DFT results

Compound, Symmetry, Case, Method, Remark, Result
Be2Mg3Se5, R3m, -, r2SCAN, without LO-TO splitting, highest phonon wavenumber at q = 0 (without LO–TO splitting) 547 cm-1
(NH4)2SrFe(CN)6, No. 14, holes, r2SCAN+SOC, "The holes are so heavy that they may hop rather than move in bands, which the calculation assumes", absolute Seebeck coefficient S(T = 600 K) at doping level N = 1e+18 cm⁻³ 818 μV K⁻¹; absolute Seebeck coefficient S(T = 600 K) at doping level N = 1e+19 cm⁻³ 619 μV K⁻¹; absolute Seebeck coefficient S(T = 600 K) at doping level N = 1e+20 cm⁻³ 421 μV K⁻¹; absolute Seebeck coefficient S(T = 600 K) at doping level N = 1e+21 cm⁻³ 221 μV K⁻¹